Formula & Space group & Method & Result \\
\hline
niobium sulfide Nb$_3$S$_4$ & P6$_3$/m & r2SCAN+rVV10 & unit cell volume 269.6 Å³; number of atoms in the cell 14 \\
LuHBr$_2$ & P6$_3$/mmc & HSE06+D3 & unit cell volume (8 atoms) 172.4 Å³; volume per atom 21.55 Å³ \\